r²SCAN+U run on Cr2O3F (space group Pmn21) finished: unit cell volume = 119.9 Å³, number of atoms in the cell = 12
r2SCAN run on Ni2Ti4Zr (space group Cmmm) finished: unit cell volume (Z = 2) = 228.5 Å³
r²SCANh run on TiLa2O4S (space group P4/nmm) finished: unit cell volume = 247.5 Å³, number of formula units Z = 2
r2SCAN run on ZrPrO2N (space group P2_1/c) finished: unit cell volume = 279.0 Å³, number of atoms in the cell = 20, volume per atom = 13.95 Å³
PBE0 run on cubic W2ZrO8 (space group P2_13) finished: unit cell volume (Z = 4) = 778.4 Å³
PBEsol run on In2CuAg3 (space group Pm) finished: unit cell volume = 104.5 Å³, number of formula units Z = 1
PBE run on GeSi3 (space group C2/m) finished: unit cell volume = 340.3 Å³, number of atoms in the cell = 16
r2SCAN run on VAsP (space group C2/m) finished: unit cell volume = 176.5 Å³, number of formula units Z = 4
PBEsol run on NbAlO4 (space group F-43m) finished: unit cell volume (24 atoms) = 566.7 Å³
PBEsol run on CuNiCoTi (space group Pmmm) finished: unit cell volume (4 atoms) = 45.74 Å³
LDA run on Ga2In4P3As3 (space group P3m1) finished: unit cell volume (12 atoms) = 293.6 Å³, volume per atom = 24.47 Å³
N12 run on SnNi2Au (space group P4/mmm) finished: unit cell volume (4 atoms) = 57.36 Å³
HSEsol run on BaFe2Se3 (space group Pnma) finished: unit cell volume = 592.6 Å³, number of formula units Z = 4, volume per atom = 24.69 Å³
r²SCAN+rVV10 run on Sr3Zr2O5(O2)2 (space group Cmc21) finished: unit cell volume (56 atoms) = 744.8 Å³
r2SCAN run on Sn5Ac (space group P6/mmm) finished: unit cell volume = 174.1 Å³, number of formula units Z = 1, volume per atom = 29.01 Å³
MACE-MPA-0 (machine-learned potential) run on WTa3C4 (space group Pm-3m) finished: unit cell volume = 87.81 Å³, number of formula units Z = 1, volume per atom = 10.98 Å³